{"compound": "amorphous Sb54Ge15Se31", "method": "r2SCAN+rVV10", "remark": "a learned potential made the glass", "phonon heat capacity C_v(500 K) in the harmonic approximation [J/g·K]": 0.244, "phonon heat capacity C_v(600 K) in the harmonic approximation [J/g·K]": 0.244}
{"compound": "tin(II) sulfide", "space_group": "I4/m, No. 87", "measured": "SnS (phase not stated): band gap = 1.1 eV (indirect, bulk)", "method": "HSE06", "calculated band gap E_g [eV]": 1.79}
{"compound": "CrNiP", "space_group": "P-62m, No. 189", "method": "r2SCAN", "average Bader volume of Cr [Å^3]": 9.8, "average Bader volume of Ni [Å^3]": 10.8, "average Bader volume of P [Å^3]": 15.2}
{"compound": "Pb3TeO6", "space_group": "R-3, No. 148", "method": "r2SCAN", "nearest-neighbour Te–O distance [angstrom]": 1.94, "nearest-neighbour Pb–O distance [angstrom]": 2.33}
{"compound": "ScCoFeGe2", "space_group": "I-4m2", "system": "(100) surface, 3.9 Å film", "method": "HSE06", "calculated band gap E_g [eV]": 0.00}
{"compound": "Gd2WO6", "space_group": "P212121, No. 19", "method": "r2SCAN", "atomic volume [Å³ per atom]": 13.4}
{"compound": "NiAl(110)/N-terminated ε-TaN-type TaN(11−21)", "method": "r2SCAN+rVV10", "ideal work of separation [J m-2]": 2.72, "interfacial work of adhesion (bounded above by 2γ of the metal) [J m-2]": 2.72, "contact angle (CA) [deg]": 68.8, "equilibrium interface separation d_eq [angstrom]": 1.44}
{"compound": "USnS4", "space_group": "C2/m, No. 12", "method": "HSE06", "calculated minimum direct energy gap [eV]": 1.05, "calculated energy gap including spin-orbit interaction [eV]": 0.56, "calculated minimum direct band gap with spin-orbit coupling [eV]": 0.78}
{"compound": "Ag2AsSe5", "space_group": "P1, No. 1", "method": "r2SCAN+rVV10", "second-order elastic constant C24 [GPa]": 0.0, "second-order elastic constant C25 [GPa]": -1.4, "second-order elastic constant C26 [GPa]": 7.5, "second-order elastic constant C34 [GPa]": 6.8, "second-order elastic constant C35 [GPa]": 2.2, "second-order elastic constant C36 [GPa]": 2.3}
{"compound": "Al4Sn2TeS", "space_group": "I-4, No. 82", "method": "OFR2", "average electron effective mass [m₀]": 0.15}
{"compound": "LaInS3", "space_group": "Pnma, No. 62", "method": "r2SCAN", "r2SCAN electronic dielectric constant": 8.03}
{"compound": "MoNi2Au", "space_group": "P4/mmm, No. 123", "method": "r2SCAN", "bare Drude plasma energy [eV]": 5.95, "lowest unscreened intraband plasma energy over electric-field directions [eV]": 5.28, "energy of the lowest plasmon mode [eV]": 11.06, "plasmonic FOM (−Re ε/Im ε) at 633 nm": 0.08, "solar absorptivity of the opaque material [%]": 33, "VLT (10 nm film) [%]": 15}
{"compound": "lanthanum copper oxysulfide", "space_group": "P4/nmm, No. 129", "system": "free holes", "method": "r2SCAN+SOC", "Seebeck coefficient (1e+18 cm⁻³ doping, 900 K) [μV/K]": 742, "Seebeck coefficient (1e+19 cm⁻³ doping, 900 K) [μV/K]": 544, "Seebeck coefficient (1e+20 cm⁻³ doping, 900 K) [μV/K]": 347, "Seebeck coefficient (1e+21 cm⁻³ doping, 900 K) [μV/K]": 158}
{"compound": "NaCl-type tin monotelluride", "measured": "band gap = 0.3 eV (NaCl type)", "method": "HSE06", "remark": "without spin-orbit coupling", "calculated band gap E_g [eV]": 0.24}
{"compound": "AgIrBr4", "space_group": "C2/m", "method": "r2SCAN+rVV10", "electric field gradient V_zz at Ag [×10²¹ V/m²]": 7.29, "EFG asymmetry (Ag)": 0.51}
{"compound": "CoMoF6", "space_group": "R-3, No. 148", "method": "r2SCAN+U", "absolute value of eQV_zz/h at the molybdenum nucleus [MHz]": 9.23, "maximum molybdenum nuclear quadrupole resonance (NQR) frequency [MHz]": 2.77, "electric field gradient V_zz at F [×10²¹ V/m²]": 10.4, "EFG asymmetry (F)": 0.16}